Simulation summary

Calculations on the francium chromium arsenide Fr<sub>2</sub>CrAs<sub>2</sub> (space group Ibam) with HSE06 yield a calculated energy gap for one spin direction of 2.46 eV.
With HSE06, we obtain for LaCm<sub>2</sub>N<sub>3</sub> (space group C2/m) a calculated energy gap for one spin direction of 1.62 eV.
With HSE06, we obtain for Co<sub>6</sub>GeSi (space group P4/mmm) a calculated energy gap for one spin direction of 0.92 eV.
Calculations on the strontium scandium hafnium oxide Sr<sub>2</sub>ScHfO<sub>6</sub> (space group C2/m) with HSE06 yield a calculated energy gap for one spin direction of 6.19 eV.